Calculated properties

When LiP5 (Pna21) is calculated with r²SCAN, the smallest phosphorus–phosphorus separation d_min is 2.18 angstrom and the distance between the nearest lithium and phosphorus atoms is 2.54 angstrom.
We ran r²SCAN on LaGa3(BO3)4 (R32) (remark: without LO-TO splitting) and found that its ω_max(Γ) is 1345 cm^-1.
We ran r²SCAN on Nb2MoO6 (P-31m) (67% unlike-species pairs, P-31m ordering) and found that its electronic density of states near the Fermi level (within about 0.4 eV) is 0.696 states/eV per atom.
When GeSi3 (P-6m2) (-3% equibiaxial strain in (0001)) is calculated with r²SCAN, the volume is 19.6 Å3/atom.
When GdO(IO3) (Pca2_1) is calculated with r²SCAN+rVV10, the average Gd Bader charge is 2.18 e, the average I Bader charge is 2.73 e and the average O Bader charge is -1.23 e.
When C6H9N3S2 (P21) (+1.2% biaxial strain in the (001) plane) is calculated with r²SCAN+D3(BJ), the distance from S to its farthest first-shell neighbor is 1.676 angstrom and the strain along the (001) plane normal is -0.161 %.
We ran r²SCAN + SOC on PdSCl2 (P-1) and found that its valence-band spin splitting is 0.00 meV, its coefficient α of the SOC-induced valence-band spin splitting is 0.00 eV Å, its spin splitting ΔCB is 0.00 meV and its coefficient α of the linear-in-k spin splitting in the conduction band is 0.00 eV Å.
We ran DD-r²SCANH on GeZr2O6 (Cm) and found that its theoretical band gap is 5.29 eV.
When LiRhO2 (10-14) [R-3m] with an YPd3 (110) [Pm-3m] overlayer is calculated with r²SCAN+rVV10, the shortest film–substrate distance is 2.15 angstrom and the interface dipole barrier is -0.87 eV.
We ran r²SCAN on Ga2Al3 (R-3m) and found that its E_form is 0.07 eV atom⁻¹.
We ran HSE on Tl2TiS3 (P2_1/m) and found that its theoretical band gap is 0.96 eV.
We ran r²SCAN+rVV10 on Zr2CBi2 (R-3m) and found that its plasma frequency ωp is 5.32 eV, its vF,rms is 8.65 ×10⁵ m/s, its product of electrical resistivity ρ and carrier mean free path λ is 15.9 ×10⁻¹⁶ Ω m², its plasma frequency along the direction where it is lowest is 1.48 eV, its max. plasma freq. is 6.43 eV and its electrical resistivity times electron mean free path (ρ·λ) for transport along the best axis is 11.1 ×10⁻¹⁶ Ω m².